| Compound | Space group | Functional | Result |
|---|---|---|---|
| Pt5SnSb | P4/mmm | r²SCAN | Fermi-level DOS including spin-orbit effects 0.45 per eV per atom |
| orthorhombic V4PtGa | Cmc2_1 | r²SCAN | Fermi-level DOS including spin-orbit effects 0.65 per eV per atom |
| hexagonal Ni5Te | P-62m | r²SCAN | Fermi-level DOS including spin-orbit effects 0.94 per eV per atom |
| orthorhombic Sc5As2Te2 | Cmce | r²SCAN | Fermi-level DOS including spin-orbit effects 0.48 per eV per atom |
| tetragonal Au4Sb | I4/m | r²SCAN | Fermi-level DOS including spin-orbit effects 0.28 per eV per atom |
| tetragonal HfRuPt2 | P4/mmm | r²SCAN | Fermi-level DOS including spin-orbit effects 0.58 per eV per atom; cohesive energy with SOC 6.47 eV per atom |
| Sr2Pd4PtGe3 | P-4m2 | r²SCAN | Fermi-level DOS including spin-orbit effects 0.58 per eV per atom |
| trigonal Hf6In2N | P-3m1 | r²SCAN | Fermi-level DOS including spin-orbit effects 0.64 per eV per atom |
| PdAgAu | I4mm | r²SCAN | Fermi-level DOS including spin-orbit effects 0.37 per eV per atom |
| orthorhombic PtCu5Au6 | Immm | r²SCAN | Fermi-level DOS including spin-orbit effects 0.30 per eV per atom |
| orthorhombic Hf2Ir5Si3 | Cmc2_1 | r²SCAN | Fermi-level DOS including spin-orbit effects 0.33 per eV per atom; cohesive energy with SOC 6.70 eV per atom |
| SrNi4Sn2 | I4/mcm | r²SCAN | Fermi-level DOS including spin-orbit effects 0.66 per eV per atom |
| monoclinic Ba4RhI2Cl | P2/m | r2SCAN+rVV10 | Fermi-level DOS including spin-orbit effects 0.62 per eV per atom |
| hexagonal Zr3AuC2 | P6_3/mmc | r²SCAN | Fermi-level DOS including spin-orbit effects 0.58 per eV per atom |
| orthorhombic LaSnGe | Cmcm | r²SCAN | Fermi-level DOS including spin-orbit effects 0.62 per eV per atom |
| hexagonal Zr10Si3Sb3 | P-62m | r²SCAN | Fermi-level DOS including spin-orbit effects 0.56 per eV per atom |
| tetragonal PuNiAsN | P4/nmm | r²SCAN | Fermi-level DOS including spin-orbit effects 0.86 per eV per atom |
| SrCuMnTe3 | P21/m | r2SCAN+rVV10 | Fermi-level DOS including spin-orbit effects 0.55 per eV per atom |
| orthorhombic Ta14WIr | Cmmm | r²SCAN | Fermi-level DOS including spin-orbit effects 0.91 per eV per atom; cohesive energy with SOC 7.59 eV per atom |
| Mg3HfZr3 | P63/m | r²SCAN | Fermi-level DOS including spin-orbit effects 0.76 per eV per atom; cohesive energy with SOC 3.96 eV per atom |
| tetragonal NbAuBi | I4/mmm | r²SCAN | Fermi-level DOS including spin-orbit effects 0.56 per eV per atom |
| tetragonal Hf4Co4Si7 | I4/mmm | r²SCAN | Fermi-level DOS including spin-orbit effects 0.34 per eV per atom; cohesive energy with SOC 5.75 eV per atom |
| hexagonal YPt3Al2 | P6_3/mmc | r²SCAN | Fermi-level DOS including spin-orbit effects 0.27 per eV per atom; cohesive energy with SOC 5.68 eV per atom |
| ZrNiPdSn | F-43m | r²SCAN | Fermi-level DOS including spin-orbit effects 0.46 per eV per atom |